1. Mo4AlGeC2 in P-6m2, No. 187: r²SCAN+rVV10 cell volume V (8 atoms) 105.5 Å³
2. HfSnS2Te2 in P3m1, No. 156: r²SCAN+D3(BJ) cell volume V 164.4 Å³, number of formula units Z 1, volume per atom 27.40 Å³
3. TiPdSi2 in Pmn21, No. 31: PBEsol cell volume V (Z = 2) 112.8 Å³
4. Ta2VMo in Fm-3m, No. 225: TPSS cell volume V 258.7 Å³, number of atoms in the cell 16
5. CaZnF4 in P4/mmm, No. 123: PET-MAD-S 1.6 (machine-learned potential) cell volume V (Z = 1) 70.96 Å³
6. ScBiAlInO6 in R3, No. 146: SevenNet-0 (machine-learned potential) cell volume V (hexagonal axes) 409.3 Å³, number of formula units Z 3
7. scheelite-type KTcO4 in I41/a, No. 88: PBE cell volume V (24 atoms) 438.6 Å³
8. Fe2AsS3 in Pm, No. 6: r2SCAN cell volume V (6 atoms) 85.32 Å³, volume per atom 14.22 Å³
9. BaMoF6 in R-3: r2SCAN cell volume V (hexagonal axes, Z = 3) 564.2 Å³
10. VSeS in R3m: r²SCAN+rVV10 cell volume V (hexagonal axes, Z = 3) 170.5 Å³
11. TiVSe3 in R-3, No. 148: r2SCAN cell volume V (hexagonal axes, Z = 6) 619.5 Å³, volume per atom 20.65 Å³
12. Mo4AuGeC2 in P-6m2, No. 187: HSE12s cell volume V (Z = 1) 106.6 Å³
13. Hg4MgSe4Te in Imm2, No. 44: r²SCAN+rVV10 cell volume V 592.9 Å³, number of atoms in the cell 20, volume per atom 29.65 Å³
14. CuZn6AlTe2S6 in Cm: r2SCAN cell volume V (Z = 2) 683.8 Å³
15. HfMoZrTiO8 in P2, No. 3: PET-OMat-S (machine-learned potential) cell volume V (Z = 1) 161.8 Å³
16. HfTa3Nb4 in P4/mmm: r2SCAN cell volume V (8 atoms) 147.8 Å³
17. Rb2PdCr9S16 in P-1: r2SCAN cell volume V 530.9 Å³, number of formula units Z 1
18. NbSe2F in Amm2, No. 38: PBEsol cell volume V 425.2 Å³, number of atoms in the cell 16, volume per atom 26.57 Å³
19. Cs3PaF8 in I4/mmm, No. 139: r2SCAN cell volume V (Z = 2) 534.5 Å³
20. Ca4Ni4Ga in C2/m, No. 12: HISS cell volume V (Z = 2) 368.6 Å³
21. double perovskite Ba2ZnWO6: LAK cell volume V (Z = 4) 551.6 Å³
22. PrRu4P12 in Im-3: rVV10 cell volume V (Z = 2) 549.1 Å³
23. CuSnF6 in P-31c: r²SCAN+rVV10 cell volume V 197.5 Å³, number of atoms in the cell 16
24. LaB6 in Pm-3m, No. 221: PBE cell volume V 72.16 Å³, number of atoms in the cell 7